Simulation summary

formula	space group	theory	remark	result	experiment
TiV2O7	Pna21	r2SCAN+U	-	volumetric mass density 2.81 g cm⁻³; energy above the convex hull of competing phases 35 meV atom⁻¹	-
Sr3In	P63/m	r2SCAN	-	volumetric mass density 3.63 g cm⁻³; energy above the convex hull of competing phases 10 meV atom⁻¹; cohesive energy 2.28 eV per atom; DOS(EF) 0.55 per eV per atom	-
Ag3Ni(PO4)2	C2/m	r2SCAN+U	elastically unstable	volumetric mass density 5.81 g cm⁻³	-
BaAuO2	C2/m	r2SCAN	-	volumetric mass density 8.42 g cm⁻³; energy above the convex hull of competing phases 54 meV atom⁻¹; cohesive energy 4.42 eV per atom	-
RuNF2	C2/c	r2SCAN+rVV10	-	volumetric mass density 5.29 g cm⁻³; energy above the convex hull of competing phases 49 meV atom⁻¹; cohesive energy 4.52 eV per atom	-
GaTi4Te8	F-43m	r2SCAN+rVV10	-	volumetric mass density 5.99 g cm⁻³	-
amorphous Fe65Zr15B11C9	-	r2SCAN	a learned potential made the glass	specific mass 7.12 g cm⁻³	-
OsIr3	Pm-3m	r2SCAN	-	volumetric mass density 22.52 g cm⁻³; energy above the convex hull of competing phases 45 meV atom⁻¹; cohesive energy 7.30 eV per atom; DOS(EF) 0.80 per eV per atom	-
BaSi3O4	P-62c	r2SCAN	-	volumetric mass density 3.89 g cm⁻³; energy above the convex hull of competing phases 592 meV atom⁻¹; cohesive energy 5.43 eV per atom	-
Y3CuH4	P4/mmm	MS2	-	volumetric mass density 4.95 g cm⁻³; DOS(EF) 0.40 per eV per atom	-
Mn7Pd9	I4/mmm	r2SCAN	-	volumetric mass density 9.43 g cm⁻³; energy above the convex hull of competing phases -9 meV atom⁻¹; cohesive energy 4.24 eV per atom; DOS(EF) 0.25 per eV per atom	-
ScAl3N4	Amm2	r2SCAN	-	volumetric mass density 3.31 g cm⁻³; energy above the convex hull of competing phases 201 meV atom⁻¹; cohesive energy 5.81 eV per atom	-
Pb2Bi2Se5	P-3m1	vdW-DF-cx	-	volumetric mass density 7.96 g cm⁻³; energy above the convex hull of competing phases 2 meV atom⁻¹	-
KNa2Th2Mg4P4N2Cl	I4/mmm	r2SCAN+rVV10	-	volumetric mass density 4.13 g cm⁻³; cohesive energy 4.31 eV per atom	-
Sm2MoMn3Ge4	P-4m2	r2SCAN	-	volumetric mass density 7.58 g cm⁻³; energy above the convex hull of competing phases 24 meV atom⁻¹; DOS(EF) 0.51 per eV per atom	-
Li6AsP	P-6m2	r2SCAN	-	volumetric mass density 2.018 g cm⁻³; avg. NN distance rNN 2.494 Å; lattice parameter along the a axis 4.281 Å; cell parameter along the c axis 7.650 Å; average nearest-neighbor distance at the 11-coordinate P site 2.646 Å	-
Sc2NbO5	Pmmn	r2SCAN	-	volumetric mass density 4.88 g cm⁻³; energy above the convex hull of competing phases 210 meV atom⁻¹; cohesive energy 6.86 eV per atom	-
SmMnAlO5	Pbam	r2SCAN+U	-	volumetric mass density 5.95 g cm⁻³; energy above the convex hull of competing phases -38 meV atom⁻¹	-
VCo	Pm-3m	r2SCAN	-	volumetric mass density 7.55 g cm⁻³; cohesive energy 4.82 eV per atom	-
Ti3WIr2	P4/mmm	r2SCAN	elastically unstable	volumetric mass density 13 g cm⁻³	-
LaY3Sc4O12	Pm	r2SCAN+rVV10	-	volumetric mass density 5.19 g cm⁻³; energy above the convex hull of competing phases 11 meV atom⁻¹; cohesive energy 7.32 eV per atom	-
Cu2Ti2O5	P2	r2SCAN	-	volumetric mass density 4.67 g cm⁻³; energy above the convex hull of competing phases 35 meV atom⁻¹; cohesive energy 5.84 eV per atom	-
Y4Si3H4Br4F10	C2/m	r2SCAN	-	volumetric mass density 3.59 g cm⁻³; cohesive energy 4.81 eV per atom	-
AgScSe2	R-3m	r2SCAN+rVV10	-	volumetric mass density 5.95 g cm⁻³; energy above the convex hull of competing phases 38 meV atom⁻¹; cohesive energy 4.44 eV per atom	AgScSe2 (orthorhombic, AgErSe2 type, P212121): density 5.33 g/cm³ (X-ray density)
Y3PdH5	Pmmm	r2SCAN	-	volumetric mass density 5.43 g cm⁻³; energy above the convex hull of competing phases 55 meV atom⁻¹; cohesive energy 3.89 eV per atom; DOS(EF) 0.31 per eV per atom	-
PdPtSb	F-43m	r2SCAN	-	volumetric mass density 11.82 g cm⁻³; avg. NN distance rNN 2.683 Å; lattice parameter along the a axis 6.195 Å; average nearest-neighbor distance at the 4-coordinate Pd site 2.683 Å	-
Zr4AuInC2	P-6m2	r2SCAN	-	volumetric mass density 8.21 g cm⁻³	-
NF3	I-43m	rev-vdW-DF2	-	volumetric mass density 1.82 g cm⁻³; energy above the convex hull of competing phases -469 meV atom⁻¹	-
amorphous Al62Ti38 oxide	-	r2SCAN+rVV10	a learned potential made the glass	specific mass 3.57 g cm⁻³	-
TiWC2	P6_3/mmc	r2SCAN	-	volumetric mass density 10.50 g cm⁻³; energy above the convex hull of competing phases 9 meV atom⁻¹; cohesive energy 7.57 eV per atom; DOS(EF) 0.09 per eV per atom	-
amorphous Se68Ge32	-	r2SCAN+rVV10	a learned potential made the glass	gravimetric density 4.142 g cm⁻³; modulus of elasticity in tension 15.626 GPa; mean coordination number (MCN) 2.640; average bond length d_avg 2.380 Å; formation energy per atom -0.193 eV per atom	-
MnFeN	P31m	LDA	-	volumetric mass density 8.02 g cm⁻³; energy above the convex hull of competing phases 60 meV atom⁻¹; DOS(EF) 1.16 per eV per atom	-